Calculated properties

We ran DFT-r2SCAN on MgNiIn4 in Cmcm and found that its E_above_hull is 46 meV per atom, its cohesive energy per atom is 2.77 eV per atom, its N(EF) is 0.34 per eV per atom, its γ_band is 4.86 mJ/(mol K²) and its calculated density is 6.98 g/cm³.

We ran DFT-r2SCAN on MgZn4Bi in F-43m and found that its E_above_hull is 172 meV per atom, its cohesive energy per atom is 1.57 eV per atom, its N(EF) is 0.29 per eV per atom, its γ_band is 4.14 mJ/(mol K²), its calculated density is 7.48 g/cm³ and its SOC-corrected formation energy is 0.099 eV per atom.

We ran r2SCAN+rVV10 on La3Y4Te8 in C2/m and found that its E_above_hull is 28 meV per atom, its cohesive energy per atom is 5.05 eV per atom, its N(EF) is 0.50 per eV per atom, its γ_band is 17.7 mJ/(mol K²), its calculated density is 6.02 g/cm³ and its SOC-corrected formation energy is -1.704 eV per atom.

When Ca2PtAu3Ga4 in P-4m2 is calculated with DFT-r2SCAN, the E_above_hull is 21 meV per atom, the cohesive energy per atom is 3.82 eV per atom, the N(EF) is 0.38 per eV per atom, the γ_band is 9.1 mJ/(mol K²), the calculated density is 9.60 g/cm³ and the SOC-corrected formation energy is -0.688 eV per atom.